DFT results

| compound | space group | system | theory | a-axis length [Å] | lattice parameter b [Å] | lattice parameter c [Å] | ⟨d_NN⟩ (dopant site, 6-fold coordination) [Å] | volume change per atom [%] |
|---|---|---|---|---|---|---|---|---|
| Hf3Co4Ge4 | C2/m | Ti substituting for Hf (6-fold site), 1 in 9 | r2SCAN | 7.569 | 12.76 | 3.787 | 2.674 | -0.616 |